Computed values

formula & symmetry & theory & remark & result \\
\hline
NdSb(100)/In$_2$O$_3$(100) interface & - & r²SCAN+rVV10 & - & shortest distance across 2.26 Å \\
ZnPd$_3$La$_2$Si$_4$ & P-4m2, no. 115 & r2SCAN & - & interband ε2 (3 eV) 11; interband ε2 (5 eV) 7.3 \\
Bi$_2$AuK$_2$Rb$_3$ & R-3m, no. 166 & r²SCAN+rVV10 & without LO-TO splitting & highest zone-center phonon 143 cm-1 \\
Nb$_2$Ta$_2$TiB$_6$ & Cmmm, no. 65 & r2SCAN & - & formation energy -0.92 eV/atom \\